{"formula": "4H-SiC crystal grown at 1425 °C (anion share 0.3) with Ga incorporated at 10^17 cm⁻³", "xc": "HSE06 defect energies in mass action", "log10 of the holes per cm³": 15.61, "log10 of the solubility per cm³": 17.47, "supersaturation [eV]": -0.269}
{"formula": "4H-SiC, doped with 10^17.8 cm⁻³ Al, grown at 1200 °C with anion share 1 and 10^−1 bar of hydrogen, annealed at 1200 °C", "xc": "Our DFT code (r2SCAN)", "remark": "hydrogen from H2 or its compound with the anion, whichever gives it the lower chemical potential", "log10 of the holes per cm³": 17.31, "supersaturation [eV]": -0.874}
{"formula": "ZnTe, doped with 10^16.9 cm⁻³ Cu, grown at 600 °C with anion share 0.98", "xc": "VASP (PBEsol with hybrid band edges)", "log10 of the holes per cm³": 16.72, "log10 of the compensating charge per cm³": 12.31, "supersaturation [eV]": -0.650}
{"formula": "InSe, doped with 10^17.45 cm⁻³ Cd, grown at 650 °C with anion share 1", "xc": "Our DFT code (r2SCAN)", "log10 of the holes per cm³": 17.33, "log10 of the solubility per cm³": 17.59, "supersaturation [eV]": -0.0287}
{"formula": "crystal of MgTe grown at anion share 1 and a temperature of 425 °C, with lithium doping of 10^17.65 per cm³", "xc": "Our DFT code (r2SCAN)", "log10 of the holes per cm³": 15.72, "log10 of the solubility per cm³": 19.58, "supersaturation [eV]": -0.170}
{"formula": "crystal of GaP with zinc doping of 10^20 per cm³, thermally annealed at 550 °C following 1000 °C growth at anion share 0.8 under hydrogen at 10^−1 bar", "xc": "VASP (PBEsol)", "log10 of the holes per cm³": 20.00, "log10 of the compensating charge per cm³": 17.19, "supersaturation [eV]": -0.111}
{"formula": "B-doped diamond (C) with a dopant concentration of 10^19.7 cm⁻³, annealed at 700 °C after growth at 1700 °C and a hydrogen pressure of 10^−1 bar", "xc": "Our DFT code (r2SCAN)", "remark": "hydrogen from H2 or its compound with the anion, whichever gives it the lower chemical potential", "log10 of the holes per cm³": 18.85, "supersaturation [eV]": -0.534}
{"formula": "crystal of BAs with beryllium doping of 10^19.42 per cm³, thermally annealed at 575 °C following 775 °C growth at anion share 0 under hydrogen at 10^−3 bar", "xc": "VASP (PBEsol with hybrid band edges)", "log10 of the holes per cm³": 19.42, "acceptor level [eV]": 0.0474, "log10 of the compensating charge per cm³": 12.01, "supersaturation [eV]": 0.231}